Simulation summary

## monoclinic La2PdCu6Al3 (P2/m, No. 10)
r2SCAN results
lanthanum 5d density of states at the Fermi energy per eV per lanthanum atom: 0.86
lanthanum 4f density of states at the Fermi energy per eV per lanthanum atom: 0.084
palladium 4d density of states at the Fermi energy per eV per palladium atom: 0.26
copper 3d density of states at the Fermi energy per eV per copper atom: 0.12
aluminum 3p density of states at the Fermi energy per eV per aluminum atom: 0.50

## monoclinic PdCuZn (P21/m, No. 11)
r2SCAN results
Drude plasma energy ħΩ_p: 7.40 eV
Fermi-surface rms average of v_F: 9.10 ×10⁵ m/s
ρλ: 8.40 ×10⁻¹⁶ Ω m²
minimum unscreened plasma frequency: 7.27 eV
Drude plasma energy (maximum over directions): 7.54 eV
ρ_0λ along the best axis: 7.99 ×10⁻¹⁶ Ω m²

## C-type dysprosium sesquioxide, B dopant on an O site, at the chemical potential limit most favorable to the defect
r²SCAN with HSE06 band edges results
remark: further charges may be stable
E_form at the VBM (q = +3): -7.79 eV
E_form at the VBM (q = +2): -4.33 eV
E_form at the VBM (q = +1): -0.04 eV
E_form at the VBM (q = 0): 3.81 eV
E_form at the VBM (q = -1): 8.18 eV
E_form at the VBM (q = -2): 13.38 eV

## monoclinic CaPm3Mn4O12 (Pm, No. 6)
HSE06 results
remark: 4f moments left out
max. abs. magnetic moment per Mn atom (within atomic spheres): 3.31 Bohr magnetons

## monoclinic Ca2TiIrO6 (P21/c, No. 14)
r2SCAN results
E_coh with spin-orbit coupling: 5.89 eV/atom

## hexagonal PrZnGa (P63/mmc, No. 194)
r2SCAN results
praseodymium 5d density of states at the Fermi energy per eV per praseodymium atom: 0.80
zinc 3d density of states at the Fermi energy per eV per zinc atom: 0.013
gallium 4s density of states at the Fermi energy per eV per gallium atom: 0.004
gallium 4p density of states at the Fermi energy per eV per gallium atom: 0.25

## rhombohedral Ba2In17 (R-3m, No. 166)
r2SCAN results
ε_2 at 0.5 eV excluding the intraband (Drude) term: 206
ε_2 at 0.75 eV excluding the intraband (Drude) term: 123
ε_2 at 1 eV excluding the intraband (Drude) term: 77
ε_2 at 1.25 eV excluding the intraband (Drude) term: 51
ε_2 at 1.5 eV excluding the intraband (Drude) term: 40
ε_2 at 2 eV excluding the intraband (Drude) term: 22

## orthorhombic CsMgPdF5 (Imma, No. 74)
r2SCAN results
enthalpy of formation: -2.77 eV/atom

## tetragonal Zn3P2S8 (P-4n2, No. 118)
HSE06 results
HSE06 Young's modulus: 53 GPa
modulus of elasticity in shear: 21 GPa
bulk modulus B: 37 GPa
modulus of rigidity for the most compliant shear plane and direction: 11.1 GPa
proportion of the volume reduction under hydrostatic pressure taken up along the direction of lowest linear compressibility: 16.3 %

## triclinic KSn2VBr8 (P-1, No. 2)
r²SCAN+U+rVV10 results
centroid of the occupied V 3d PDOS (E_VBM = 0): -1.80 eV
4p-projected electron count per Br site in the occupied bands: 5.4
centroid of the occupied Br 4p PDOS (E_VBM = 0): -2.07 eV

## tetragonal AgZn2GaTe4 (I-42m, No. 121)
r²SCAN+rVV10 results
enthalpy of formation: -0.41 eV/atom

## monoclinic Zr2Ir2BiSb (Pm, No. 6)
r2SCAN results
enthalpy of formation: -0.95 eV/atom